Formula, Symmetry, Case, Theory, Remark, Result
NiScF5, C2/c, -, hybrid DFT (HSE06), -, sizes of the largest moments within atomic spheres (Ni) 1.76 μB
Ba2CaSb2, P-3m1, -, vdW-DF-cx, -, elastic Debye temperature 124.7 K
As3Se2, R-3m, -, r²SCAN+rVV10, -, shear modulus 17.0 GPa; Young's modulus 44.8 GPa; Poisson ratio 0.32; density 5.66 g/cm³; hydrostatic bulk modulus 31.1 GPa; universal anisotropy index 4.1
α-quartz silicon dioxide, P3221, lithium in an interstitial position complexed with nitrogen substituting for oxygen, hybrid DFT (HSE06), -, binding energy (positive if they attract) (N_O(0) + Li_i(+1) → N_O–Li_i(+1)) 0.14 eV; binding energy (positive if they attract) (N_O(-1) + Li_i(+1) → N_O–Li_i(0)) 1.57 eV
CrB-type YGe, -, -1.2% axial strain in the [100] direction, DFT (PBEsol), -, volume 21.9 Å³/atom
CuGa, P6/mmm, -, DFT (r2SCAN), -, wavelength (dip in reflectance) 650 nm; reflectance (dip in reflectance) 68 %
V2SiO4, Fd-3m, start: r²SCAN, DFT (r²SCAN), -, band gap of the r2SCAN run from which G0W0 starts 1.56 eV
BaCuF4, Cmc21, -, DFT (r2SCAN), -, quadrupole coupling size (Cu) 114 MHz; highest NQR line (Cu) 57.3 MHz
CaZn3(CO3)4(10-11) surface, R32, "terminated by 2 O over Zn, from the bulk band edges", DFT (r2SCAN), -, surface electron affinity 2.53 eV
Eu(H2PO4)2, P1, -, r²SCAN+rVV10, -, nearest neighbours (H–O) 0.98 Å; nearest neighbours (P–O) 1.50 Å; nearest neighbours (Eu–O) 2.49 Å
LaCrSe3, Pnma, -, r²SCAN+DMFT at 600 K with a fixed double counting, -, "magnetic ions' share of the states at the poorer edge of the gap by DMFT, taken as 0 if there is no gap or a wide band sets it 11 %; mean lasting moment of the Cr atoms by DMFT 3.24 μB"
strontium metavanadate, C2/m, "lanthanum substituting for strontium, at the allowed chemical potentials that minimize its formation energy", r²SCAN with HSE06 band edges, "The perfect crystal gains by a distortion that a defect or a carrier set off in another calculation, so it is probably unstable at 0 K, and these numbers are for the undistorted form", formation energy with Fermi level in mid gap -0.14 eV